Formula  Symmetry  Functional  Distance to the next valence band [eV]
KPbAsF$_{6}$  P3  r2SCAN+rVV10  0.62
CuInZrSe$_{3}$  P2$_{1}$/m  r2SCAN  0.10
C$_{5}$H$_{3}$Br$_{2}$N  Pnma  r2SCAN+rVV10  0.00
Cs$_{2}$K$_{2}$HgBi$_{2}$  R$\bar{3}$m  r2SCAN+rVV10  0.10
Cu$_{2}$Ga$_{2}$TeSe$_{3}$  C2  r2SCAN  0.02
Cs4B2O5  Cm  r2SCAN  0.42
RbLiCu2Cl4  I222  r2SCAN+rVV10  0.91
AgMg$_{2}$InTe$_{4}$  I$\bar{4}$2m  r2SCAN+rVV10  0.00
KIn$_{4}$I$_{5}$  I4/m  r2SCAN+rVV10  0.31
Ga2Mo3O12  Pbcn  r2SCAN  0.00
MgP$_{2}$  P2$_{1}$/c  r2SCAN  0.00
Rb$_{3}$OBr  Pnma  r2SCAN+rVV10  0.00